Calculated properties

GeAsSe [Pnna]
functional: r²SCAN+rVV10
lattice thermal conductivity κ_a at 300 K from r2SCAN BTE calculations: 4.83 W m⁻¹ K⁻¹
κ_L along b at 300 K (r2SCAN, phonon BTE): 5.25 W m⁻¹ K⁻¹
lattice thermal conductivity along the c axis at 300 K (BTE, r2SCAN): 0.80 W m⁻¹ K⁻¹
phonon mean free path at which the normalized cumulative κ_L reaches 0.5 (BTE with r2SCAN, T = 300 K): 48.4 nm
lattice contribution to the thermal conductivity at 300 K (directional average, single isotope per element, r2SCAN + BTE): 3.74 W m⁻¹ K⁻¹
four-phonon scattering fraction for heat-carrying modes at 300 K from the Boltzmann transport equation with r2SCAN: 10.4 %

BaCaMgAs2 [Cmc21]
functional: r²SCAN+rVV10
lattice thermal conductivity κ_a at 300 K from r2SCAN BTE calculations: 2.95 W m⁻¹ K⁻¹
κ_L along b at 300 K (r2SCAN, phonon BTE): 1.86 W m⁻¹ K⁻¹
lattice thermal conductivity along the c axis at 300 K (BTE, r2SCAN): 2.09 W m⁻¹ K⁻¹
phonon mean free path at which the normalized cumulative κ_L reaches 0.5 (BTE with r2SCAN, T = 300 K): 30.1 nm
lattice contribution to the thermal conductivity at 300 K (directional average, single isotope per element, r2SCAN + BTE): 2.32 W m⁻¹ K⁻¹
four-phonon scattering fraction for heat-carrying modes at 300 K from the Boltzmann transport equation with r2SCAN: 6.4 %

ordered Ga0.75Al0.25Bi [P-43m]
functional: r²SCAN
remark: without scattering by electrons; metallic, and in good metals electrons carry most of the heat; the lattice part leaves out scattering by electrons, so may be too high
lattice thermal conductivity κ_a at 300 K from r2SCAN BTE calculations: 18.49 W m⁻¹ K⁻¹
κ_L along b at 300 K (r2SCAN, phonon BTE): 18.49 W m⁻¹ K⁻¹
lattice thermal conductivity along the c axis at 300 K (BTE, r2SCAN): 18.49 W m⁻¹ K⁻¹
lattice contribution to the thermal conductivity at 300 K (directional average, single isotope per element, r2SCAN + BTE): 18.56 W m⁻¹ K⁻¹
highest principal lattice thermal conductivity (LTC) at 300 K from an r2SCAN phonon BTE calculation: 18.49 W m⁻¹ K⁻¹

Cd2ZnO3 [Imm2]
functional: r²SCAN
lattice thermal conductivity κ_a at 300 K from r2SCAN BTE calculations: 12.30 W m⁻¹ K⁻¹
κ_L along b at 300 K (r2SCAN, phonon BTE): 9.03 W m⁻¹ K⁻¹
lattice thermal conductivity along the c axis at 300 K (BTE, r2SCAN): 9.93 W m⁻¹ K⁻¹
phonon mean free path at which the normalized cumulative κ_L reaches 0.5 (BTE with r2SCAN, T = 300 K): 36.9 nm
lattice contribution to the thermal conductivity at 300 K (directional average, single isotope per element, r2SCAN + BTE): 10.72 W m⁻¹ K⁻¹
four-phonon scattering fraction for heat-carrying modes at 300 K from the Boltzmann transport equation with r2SCAN: 15.6 %